Simulation summary

With r2SCAN, we obtain for KSi2N3 [Cmc2_1] (absolute temperature 600 K) an a-axis κph within one 100 nm crystallite of 12 W m⁻¹ K⁻¹, an intragrain lattice thermal conductivity along b for a grain size of 100 nm of 11 W m⁻¹ K⁻¹ and an intragrain lattice thermal conductivity along c for a grain size of 100 nm of 13 W m⁻¹ K⁻¹.
With vdW-DF-cx, we obtain for zinc blende InBi a D(E) averaged from about 0.4 eV below to about 0.4 eV above EF of 0.130 states/eV per atom.
With r2SCAN, we obtain for CsAu2In2 [C2/m] an electrical resistivity at 300 K of 38.7 μΩ-cm.
With r²SCAN+rVV10, we obtain for Y2As [Cmcm] a μ_0M_s of 0.10 T and a spin polarization ratio at the Fermi level of 22 %.
With r2SCAN, we obtain for Ti2Ni2GaSb [I-42d] a computed band gap Eg of 0.63 eV.
Calculations on a single vacancy adjacent to a P substitutional in C [Fd-3m] with HSE06 yield an association energy (energy cost of separating the pair) for Fermi energy at the valence band edge of 2.73 eV, an association energy (energy cost of separating the pair) for Fermi energy at mid-gap of 7.47 eV, an association energy (energy cost of separating the pair) for Fermi energy at the conduction band edge of 9.12 eV and an association energy (energy cost of separating the pair) for neutral defects of 8.36 eV.
With r2SCAN, we obtain for Sr3V2MoO9 [P4/mmm] a smallest principal value of ħω_p of 0.13 eV, a ratio of the second-largest to the largest principal plasma energy of 1, a fraction of incident solar radiation absorbed by a flat surface of 55 %, a luminous transmittance in daylight (10 nm film) of 86 %, a localised surface plasmon Q factor (−ε1/ε2) for 633 nm light of 0.31 and a reflectance (633 nm) of 23 %.
With r²SCAN+rVV10, we obtain for ZrC (100)/1L-WSe2 an unrelaxed work of separation W_sep of 0.521 J m-2, an equilibrium interlayer distance deq of 3.16 angstrom, a WF of the contact of 4.10 eV and a vacuum level change (sheet-covered minus bare surface) of -0.0323 eV.